VMnAs (space group P4/nmm); DFT-PBE (remark: doubtful); conventional cell volume: 80.39 Å³; number of formula units Z: 2; volume per atom: 13.40 Å³
Na6IF12 (space group R-3); DFT-r2SCAN; volume of the conventional unit cell (hexagonal axes): 841.9 Å³; number of atoms in the cell: 57
InGaAl4Bi4P2 (space group Cm); MACE-MPA-0+D3(BJ) (machine-learned potential); conventional cell volume: 681.0 Å³; number of formula units Z: 2
TaNb3B4 (space group Pm-3m); DFT-r2SCAN; unit-cell volume: 97.48 Å³; number of atoms in the cell: 8
Zr4BN3 (space group C2/m); DFT-r2SCAN; unit-cell volume (16 atoms): 202.9 Å³
lead metavanadate (PbV2O6) (space group P-31m); HSE12s; unit cell volume (Z = 1): 112.3 Å³; volume per atom: 12.48 Å³
AuBiAs (space group P213); DFT-PBEsol; unit-cell volume: 281.5 Å³; number of atoms in the cell: 12
TiAl3-type VPd3; MACE-MPA-0 (machine-learned potential); unit cell volume (8 atoms): 118.6 Å³